1. CaGeO₃ (P1̄, #2), vanadium substitutional on Ge, 2i site at (0.28, 0.77, 0.5), under the growth conditions most favorable for the defect: r²SCAN with HSE06 band edges formation energy (E_F = E_g/2) -0.08 eV
2. HgAg₂SiS₄ (I4̄2m, #121), S-on-Hg antisite defect (SHg), Δμ at the growth limit of lowest defect ΔH_f: r²SCAN with HSE06 band edges (remark: further charges may be stable) formation energy (E_F = E_g/2) 1.27 eV
3. Ba₃As₂O₈ (R3̄m, #166), N substitutional on O (NO), Wyckoff site 18h, x = 0.16, y = 0.84, z = 0.57, growth conditions giving the lowest defect formation energy: r²SCAN with HSE06 band edges formation energy (E_F = E_g/2) 2.74 eV
4. Ca₂BiO₆As (Cmc2₁, #36), Bi-on-Ca antisite defect (BiCa), Δμ at the growth limit of lowest defect ΔH_f: r²SCAN with HSE06 band edges (remark: further charges may be stable) formation energy (E_F = E_g/2) 0.28 eV